Calculated properties

## HfMnTa (No. 74)
DFT (r2SCAN) results
interband ε2 (3 eV): 17
interband ε2 (5 eV): 9.8

## BeLaNPd (No. 129)
DFT (r2SCAN) results
interband ε2 (0.5 eV): 9.8
interband ε2 (0.75 eV): 5.9
interband ε2 (1 eV): 3.9
interband ε2 (1.25 eV): 5.3
interband ε2 (1.5 eV): 7.2
interband ε2 (2 eV): 5.7

## B4MnTa (No. 191)
DFT (r2SCAN) results
interband ε2 (3 eV): 12
interband ε2 (5 eV): 9.0

## AgBr4I2 (No. 1)
r2SCAN+rVV10 results
interband ε2 (3 eV): 3.4
interband ε2 (5 eV): 0.87

## Ca2Ir3Ga5 (Ibam)
DFT (r2SCAN) results
interband ε2 (0.5 eV): 67
interband ε2 (0.75 eV): 41
interband ε2 (1 eV): 22
interband ε2 (1.25 eV): 15
interband ε2 (1.5 eV): 15
interband ε2 (2 eV): 16

## Pd2AuIn2 (P4/mbm)
DFT (r2SCAN) results
interband ε2 (0.5 eV): 75
interband ε2 (0.75 eV): 37
interband ε2 (1 eV): 19
interband ε2 (1.25 eV): 12
interband ε2 (1.5 eV): 12
interband ε2 (2 eV): 17

## Y3Ga4Ge2 (P-62m)
DFT (r2SCAN) results
interband ε2 (3 eV): 21
interband ε2 (5 eV): 6.2

## Mo2TaW (No. 123)
DFT (r2SCAN) results
interband ε2 (0.5 eV): 10
interband ε2 (0.75 eV): 21
interband ε2 (1 eV): 30
interband ε2 (1.25 eV): 34
interband ε2 (1.5 eV): 34
interband ε2 (2 eV): 21

## Ta3NbW2 (P4/mmm)
DFT (r2SCAN) results
interband ε2 (0.5 eV): 98
interband ε2 (0.75 eV): 50
interband ε2 (1 eV): 19
interband ε2 (1.25 eV): 15
interband ε2 (1.5 eV): 17
interband ε2 (2 eV): 16

## PdTiZn (No. 129)
DFT (r2SCAN) results
interband ε2 (3 eV): 13
interband ε2 (5 eV): 8.3

## SeSi3Te4Y8 (No. 166)
r2SCAN+rVV10 results
interband ε2 (0.5 eV): 3.4
interband ε2 (0.75 eV): 0.98
interband ε2 (1 eV): 2.1
interband ε2 (1.25 eV): 6.4
interband ε2 (1.5 eV): 9.2
interband ε2 (2 eV): 10

## CaIrInGa (Cmc21)
DFT (r2SCAN) results
interband ε2 (3 eV): 10
interband ε2 (5 eV): 6.0

## Au6Pd5Zn (No. 65)
DFT (r2SCAN) results
interband ε2 (3 eV): 11
interband ε2 (5 eV): 5.0

## LaScAu4Zn2 (R-3m)
DFT (r2SCAN) results
interband ε2 (3 eV): 8.5
interband ε2 (5 eV): 7.7

## UPd2Al3 (P6/mmm)
DFT (r2SCAN) results
interband ε2 (3 eV): 12
interband ε2 (5 eV): 10

## Au7GaZn3 (No. 12)
DFT (r2SCAN) results
interband ε2 (0.5 eV): 95
interband ε2 (0.75 eV): 72
interband ε2 (1 eV): 46
interband ε2 (1.25 eV): 37
interband ε2 (1.5 eV): 28
interband ε2 (2 eV): 15

## SiYZn (No. 187)
DFT (r2SCAN) results
interband ε2 (0.5 eV): 0.03
interband ε2 (0.75 eV): 1.3
interband ε2 (1 eV): 7.7
interband ε2 (1.25 eV): 12
interband ε2 (1.5 eV): 15
interband ε2 (2 eV): 12

## As2BaCu4 (No. 65)
DFT (r2SCAN) results
interband ε2 (0.5 eV): 14
interband ε2 (0.75 eV): 9.0
interband ε2 (1 eV): 7.1
interband ε2 (1.25 eV): 6.0
interband ε2 (1.5 eV): 6.9
interband ε2 (2 eV): 11

## Al5Mg2Ta (No. 139)
DFT (r2SCAN) results
interband ε2 (3 eV): 25
interband ε2 (5 eV): 6.6

## La2Au3Ga4Al (P-4m2)
DFT (r2SCAN) results
interband ε2 (0.5 eV): 67
interband ε2 (0.75 eV): 30
interband ε2 (1 eV): 27
interband ε2 (1.25 eV): 19
interband ε2 (1.5 eV): 17
interband ε2 (2 eV): 21

## Nb4PtTa (No. 11)
DFT (r2SCAN) results
interband ε2 (0.5 eV): 131
interband ε2 (0.75 eV): 89
interband ε2 (1 eV): 61
interband ε2 (1.25 eV): 50
interband ε2 (1.5 eV): 41
interband ε2 (2 eV): 27

## MnFeGe (P-62m)
DFT (r2SCAN) results
interband ε2 (3 eV): 13
interband ε2 (5 eV): 9.8

## AlGaZn3 (No. 12)
DFT (r2SCAN) results
interband ε2 (0.5 eV): 127
interband ε2 (0.75 eV): 119
interband ε2 (1 eV): 106
interband ε2 (1.25 eV): 80
interband ε2 (1.5 eV): 56
interband ε2 (2 eV): 32

## Ba2CaO6Ru (No. 225)
DFT (r2SCAN) results
interband ε2 (3 eV): 4.3
interband ε2 (5 eV): 0.09